Mg₁₄MnBi in No. 38 by DFT (r2SCAN) => Mn spin moment magnitude (with SOC) 4.34 Bohr magnetons
Ba₂BiFeO₅ in No. 36 by r2SCAN+U => Fe spin moment magnitude (with SOC) 3.67 Bohr magnetons
Ba₃Ru₂TaO₉ in No. 194 by DFT (r2SCAN) => Ru spin moment magnitude (with SOC) 0.26 Bohr magnetons, net spin magnetic moment including spin–orbit interaction 1.00 μB per formula unit
Rb₂KAcF₈ in No. 119 by DFT (r2SCAN) => F spin moment magnitude (with SOC) 0.26 Bohr magnetons, net spin magnetic moment including spin–orbit interaction 2.00 μB per formula unit
Ra₆EuCl₂F₁₂ in No. 174 by DFT (r2SCAN) => Eu spin moment magnitude (with SOC) 6.70 Bohr magnetons, net spin magnetic moment including spin–orbit interaction 6.98 μB per formula unit
NiTaO₄ in No. 13 by r2SCAN+U => Ni spin moment magnitude (with SOC) 1.06 Bohr magnetons, net spin magnetic moment including spin–orbit interaction 1.00 μB per formula unit
CrMn₂Ir₅ in No. 55 by DFT (r2SCAN) => Cr spin moment magnitude (with SOC) 2.75 Bohr magnetons, Mn spin moment magnitude (with SOC) 3.24 Bohr magnetons, Ir spin moment magnitude (with SOC) 0.21 Bohr magnetons, net spin magnetic moment including spin–orbit interaction 2.36 μB per formula unit
Li₄MnPtO₆ in No. 5 by r2SCAN+U => Mn spin moment magnitude (with SOC) 2.66 Bohr magnetons, net spin magnetic moment including spin–orbit interaction 3.00 μB per formula unit
Fr₂VI₅ in No. 42 by r2SCAN+U+rVV10 => V spin moment magnitude (with SOC) 2.00 Bohr magnetons
TlGdS₂ in No. 166 by r2SCAN+rVV10 => Gd spin moment magnitude (with SOC) 6.94 Bohr magnetons
CoNiPdPt in No. 119 by DFT (r2SCAN) => Co spin moment magnitude (with SOC) 2.24 Bohr magnetons, Ni spin moment magnitude (with SOC) 0.95 Bohr magnetons, Pd spin moment magnitude (with SOC) 0.34 Bohr magnetons, Pt spin moment magnitude (with SOC) 0.45 Bohr magnetons, net spin magnetic moment including spin–orbit interaction 3.81 μB per formula unit
perovskite SrOsO₃ in No. 62 by DFT (r2SCAN) => Os spin moment magnitude (with SOC) 0.90 Bohr magnetons, O spin moment magnitude (with SOC) 0.15 Bohr magnetons, net spin magnetic moment including spin–orbit interaction 1.83 μB per formula unit